monoclinic CHf$_2$N (space group No. 12) / DFT (LDA) / unit cell volume (24 atoms): 277.8 Å³
rhombohedral Ir$_6$Nb$_4$V$_2$Zn (space group No. 166) / DFT (PBE) / unit cell volume (hexagonal axes, 39 atoms): 615.0 Å³
monoclinic C$_3$Mo$_2$Ti$_2$ (space group No. 12) / DFT (r2SCAN) / unit cell volume (14 atoms): 159.2 Å³ / volume per atom: 11.37 Å³
cubic MoNb$_2$W (space group No. 216) / DFT (r2SCAN) / unit cell volume (16 atoms): 267.4 Å³